Calculated properties

When ZrPt2Cu in I4/mmm, tetragonal is calculated with vdW-DF3-opt2, the energy of formation is -0.8 eV/atom. We ran r2SCAN meta-GGA on Y2AlSn2 in Immm, orthorhombic and found that its energy of formation is -0.6 eV/atom. We ran r2SCAN meta-GGA on Ba3MoN4 in Pbca, orthorhombic and found that its energy of formation is -1.1 eV/atom. When PZT 40/60 in Pmm2, orthorhombic is calculated with r2SCANh, the energy of formation is -2.6 eV/atom. When MnTi3O8 in P2/m, monoclinic is calculated with r2SCAN+U, the energy of formation is -2.9 eV/atom. We ran r2SCAN meta-GGA on LaRh6As4 in P-6m2 and found that its energy of formation is -0.8 eV/atom. We ran r2SCAN meta-GGA on Hf4CuGe in I422 and found that its energy of formation is -0.4 eV/atom. We ran HSE06 hybrid DFT on Heusler Pd2ZrIn and found that its energy of formation is -0.9 eV/atom. When Sr2VMoO6 in P4/mmm, tetragonal is calculated with r2SCAN+U, the energy of formation is -2.8 eV/atom. We ran HSE06 hybrid DFT on Sr4ZnIn in P4/mmm, tetragonal (remark: doubtful: it includes the strain energy of another functional's geometry) and found that its energy of formation is -0.2 eV/atom. When YScMgGa in F-43m, cubic is calculated with r2SCAN meta-GGA, the energy of formation is -0.4 eV/atom. When MnFeNi2B3 in Pnma, orthorhombic is calculated with r2SCAN meta-GGA, the energy of formation is -0.3 eV/atom. We ran N12 on Sn5Ge4Si3 in Cm and found that its energy of formation is 0.2 eV/atom. We ran r2SCAN meta-GGA on Hf6NiIr5 in Immm, orthorhombic and found that its energy of formation is -0.9 eV/atom. When Cr3TeSe8 in P-3m1, trigonal is calculated with r2SCAN+rVV10 (remark: doubtful: it includes the strain energy of another functional's geometry), the energy of formation is -0.5 eV/atom. When Gd6MnSi2S14 in P3, trigonal is calculated with r2SCAN meta-GGA, the energy of formation is -1.9 eV/atom.